{"compound": "In₄Ga₃P₃As₄", "space_group": "R3m, No. 160", "method": "HSE06", "conventional cell volume (hexagonal axes, 42 atoms) [Å³]": 1046}
{"compound": "W₂Re₃", "space_group": "P4₂/mnm, No. 136", "method": "r2SCAN", "cell volume V (30 atoms) [Å³]": 460.8}
{"compound": "SnMoS4", "space_group": "Cm", "method": "optPBE-vdW", "volume of the conventional unit cell (Z = 2) [Å³]": 259.7}
{"compound": "Zr₂Fe₃Si", "space_group": "P6₃/mmc, No. 194", "method": "r2SCAN", "unit cell volume [Å³]": 175.6, "number of atoms in the cell": 12}
{"compound": "MoAl₂SbO₈", "space_group": "Cmmm, No. 65", "method": "PBEsol", "remark": "not the ground state", "volume of the conventional unit cell (24 atoms) [Å³]": 244.1, "volume per atom [Å³]": 10.17}
{"compound": "rhombohedral Sb", "space_group": "R-3m", "method": "PET-MAD-S 1.6 (machine-learned potential)", "unit-cell volume (hexagonal axes) [Å³]": 190.2, "number of atoms in the cell": 6, "volume per atom [Å³]": 31.70}
{"compound": "CdRuNiPb", "space_group": "F4̄3m, No. 216", "method": "LAK", "unit cell volume (16 atoms) [Å³]": 284.1}
{"compound": "Cd₂Zn₄S₅Te", "space_group": "P3, No. 143", "method": "r2SCAN", "volume of the unit cell [Å³]": 272.9, "number of formula units Z": 1}
{"compound": "WAlN₂", "space_group": "P3m1, No. 156", "method": "vdW-DF-cx", "unit cell volume [Å³]": 44.32, "number of formula units Z": 1}
{"compound": "Ti₄AlPbC₂", "space_group": "P6̄m2, No. 187", "method": "PET-OMat-S (machine-learned potential)", "unit-cell volume [Å³]": 119.4, "number of atoms in the cell": 8, "volume per atom [Å³]": 14.93}
{"compound": "HgZnSe₂", "space_group": "P3m1, No. 156", "method": "PBEsol", "cell volume V [Å³]": 102.3, "number of formula units Z": 1, "volume per atom [Å³]": 25.58}
{"compound": "ZnPb4SeTe4", "space_group": "Imm2", "method": "PET-OMat-S (machine-learned potential)", "cell volume V (Z = 2) [Å³]": 854.2}
{"compound": "NbIr₆Zn₅", "space_group": "Cmmm, No. 65", "method": "r2SCAN", "unit-cell volume (Z = 2) [Å³]": 335.0}
{"compound": "YRhAu₂", "space_group": "P4/mmm, No. 123", "method": "r2SCAN", "volume of the unit cell (Z = 1) [Å³]": 72.44, "volume per atom [Å³]": 18.11}
{"compound": "Y₂ReIr₃", "space_group": "R3̄m, No. 166", "method": "r2SCAN", "cell volume (hexagonal axes, 18 atoms) [Å³]": 324.9}
{"compound": "CsCuTe", "space_group": "P2₁3, No. 198", "method": "r²SCAN+rVV10", "cell volume V (Z = 4) [Å³]": 383.9}